Computed values

formula & symmetry & method & result \\
\hline
Ga5AlSb6 & P3m1 & PBEsol & unit-cell volume 343.7 Å³; number of formula units Z 1; volume per atom 28.64 Å³ \\
ordered Ga$_{0.5}$Sc$_{0.5}$N & P3m1 & PET-OMAD-S (machine-learned potential) & unit-cell volume (12 atoms) 153.1 Å³; volume per atom 12.76 Å³ \\
ZnBeB & F$\bar{4}$3m & vdW-DF2 & unit-cell volume 127.4 Å³; number of atoms in the cell 12; volume per atom 10.61 Å³ \\
Bi$_{3}$SbSeS$_{2}$Te$_{3}$ & Cm & PBE+D3(BJ) & unit-cell volume (20 atoms) 595.1 Å³; volume per atom 29.76 Å³ \\
Nb$_{2}$TiSb & P4$_{2}$/mmc & HSEsol & unit-cell volume (8 atoms) 140.1 Å³ \\
InMg$_{2}$AgS$_{4}$ & Pmn2$_{1}$ & r2SCAN & unit-cell volume (Z = 2) 377.6 Å³; volume per atom 23.60 Å³ \\
half-Heusler YNiBi & F-43m & r2SCAN & unit-cell volume 269.1 Å³; number of atoms in the cell 12 \\
Hg2TeS & R-3m & PBEsol & unit-cell volume (hexagonal axes) 285.0 Å³; number of atoms in the cell 12; volume per atom 23.75 Å³ \\
Sn$_{2}$HfF$_{8}$ & C2/m & r2SCAN+rVV10 & unit-cell volume 366.1 Å³; number of atoms in the cell 22 \\
Al$_{2}$CaTe$_{4}$ & Cccm & PBEsol & unit-cell volume 852.0 Å³; number of atoms in the cell 28; volume per atom 30.43 Å³ \\
SnGaTi & P4/mmm & r2SCAN & unit-cell volume 1580 Å³; number of atoms in the cell 78; volume per atom 20.26 Å³ \\
Pb2SSe & C2/m & LDA & unit-cell volume (16 atoms) 412.1 Å³ \\